Calculated properties

crystal & symmetry & method & result \\
\hline
intermetallic KAgAl$_3$ & #107 & r2SCAN & unit cell volume (Z = 2) 224.1 Å³; volume per atom 22.41 Å³ \\
Fe$_8$RuSe$_{15}$ (iron ruthenium selenide) & #146 & r2SCAN & unit cell volume (hexagonal axes, 72 atoms) 1154 Å³ \\